DFT results

Within r2SCAN, Rh16Sn6Si7 (Fm-3m) is found to have a net magnetic moment of 0.00 μB/formula unit.

Within r²SCAN+D4, IO2F (P2_12_12_1) is found to have a net moment per formula unit of 0.00 μB.

Au4WO5 (I4) was studied in r²SCAN+U, where its net moment per formula unit equals 0.00 μB.

AgCs2TeCl (P-6m2) was studied in r2SCAN, where its magnetic moment equals 0.00 μB per formula unit.

Within r²SCAN+U, Cu2PdO4 (C2/m) is found to have a net moment m per formula unit of 0.00 Bohr magnetons.

Au2Pd3Ti3 (P4/mmm) was studied in r2SCAN, where its net moment per formula unit equals 0.00 μB.

CsCl-type CuGd was studied in WC (remark: other calculations of this phase find no net moment), where its total spin moment equals 7.18 μB/formula unit.

Mn3Ba2As2O2 (I4/mmm) was studied in r2SCAN, where its total magnetization equals 0.00 μB per formula unit.

Pt5Ni2Fe9 (P4/mmm) was studied in r2SCAN, where its total magnetic moment equals 30.82 μB/formula unit.

Within r2SCAN, Ga2Pt2FeMnTi2 (P-4m2) is found to have a magnetic moment of 1.87 μB/formula unit.

AgKTe (Cmcm) was studied in r²SCAN+rVV10, where its magnetic moment equals 0.00 μB/formula unit.

Within r2SCAN, ZnCd2Hg2Te5 (C2) is found to have a total spin moment of 0.00 μB/formula unit.